Calculated properties

According to r2SCAN+rVV10, AgBrF4 [C2/m] has a net magnetic moment of 0.00 μB per formula unit. According to r2SCAN, VNbMo2O10 [P4mm] has a total magnetic moment per formula unit of 0.13 μB. At the r2SCAN level, Ag2Cu2O5 [P42/m] shows a total magnetic moment per formula unit of 0.00 μB. According to HSEsol, Sr5O2(AsO3)(AsO4) [P1] has a net magnetic moment of 0.00 μB per formula unit. According to r2SCAN, AgCrSnSe2S2 [Imm2] has a net magnetic moment of 0.00 μB per formula unit. At the r2SCAN+rVV10 level, Hf5CuSb3 [P63/mcm] shows a total magnetic moment of 0.00 μB per formula unit. At the r2SCAN level, K2PtS2 [Immm] shows a total spin moment per formula unit of 0.00 μB. At the r2SCAN+D4 level, NbTeI3 [P2/c] shows a magnetic moment of 0.00 μB/formula unit.